DFT results

HSE06 run on trigonal Ir2Si3 in P-3m1 finished: volume of the conventional unit cell = 71.75 Å³, number of atoms in the cell = 5
MACE-MPA-0+D3(BJ) (machine-learned potential) run on monoclinic AsClO4Y4 in P2/m finished: volume of the conventional unit cell (10 atoms) = 171.2 Å³, volume per atom = 17.12 Å³
r2SCAN run on orthorhombic BaO6Pb2Sr in Pmc21 finished: volume of the conventional unit cell = 306.2 Å³, number of formula units Z = 2
r2SCAN run on tetragonal Ag4Cd2Sr in P42/mnm finished: volume of the conventional unit cell (14 atoms) = 308.4 Å³
PET-OMat-S (machine-learned potential) run on tetragonal Br4PdRb2 in P4/mmm finished: volume of the conventional unit cell = 278.7 Å³, number of formula units Z = 1
r2SCAN run on Mg3CuHg5 in I4mm finished: volume of the conventional unit cell (Z = 2) = 357.8 Å³
r2SCAN run on monoclinic BNpO6Pb in C2 finished: volume of the conventional unit cell (18 atoms) = 242.5 Å³
SevenNet-0 (machine-learned potential) run on rhombohedral HfMgO6ScY in R3 finished: volume of the conventional unit cell (hexagonal axes) = 374.1 Å³, number of formula units Z = 3, volume per atom = 12.47 Å³
SCAN run on tetragonal AsO4V in I41/a finished: volume of the conventional unit cell = 255.8 Å³, number of atoms in the cell = 24
PBEsol run on PbGeSeO6 in P312 finished: volume of the conventional unit cell = 115.3 Å³, number of formula units Z = 1
PBE+D3(BJ) run on cubic HfSe2 in Pa-3 finished: volume of the conventional unit cell (Z = 4) = 279.8 Å³, volume per atom = 23.31 Å³
r²SCAN+rVV10 run on trigonal Cl6IrKRb2 in P-3m1 finished: volume of the conventional unit cell (10 atoms) = 314.6 Å³